r²SCAN gives V3Ru3Ir2 (space group Cmmm, #65) a density of 12.82 g/cm³, a cohesive energy of 6.27 eV/atom and a states at Fermi level of 0.56 per eV per atom.
r2SCAN+U gives CuMnF4 (space group C2/m) a magnetisation of 0.63 T and a lead of parallel spins over the best other order of -63 meV per magnetic atom.